Simulation summary

CuCr2O4 [I41/amd] was studied in HSE06, where its calculated energy gap equals 2.1 eV. orthorhombic Ba<sub>5</sub>Bi<sub>2</sub>Sb [Pbam, orthorhombic] was studied in r2SCAN+rVV10, where its calculated E<sub>g</sub>^SOC equals 0.00 eV.